| crystal | space group | theory | result |
|---|---|---|---|
| elemental tin (Sn) | R-3m | GGA-PBEsol | volume of the unit cell (hexagonal axes, 9 atoms) 237.4 Å³ |
| Cl6MnNi | P-31m | vdW-DF-cx | volume of the unit cell (Z = 1) 168.1 Å³ |
| tantalum monophosphide (TaP) | I41md | Hartree-Fock+SOC | volume of the unit cell (Z = 4) 131.1 Å³; volume per atom 16.39 Å³ |
| AlBi2In | Amm2 | MACE-MPA-0 (machine-learned potential) | volume of the unit cell 232.5 Å³; number of formula units Z 2; volume per atom 29.07 Å³ |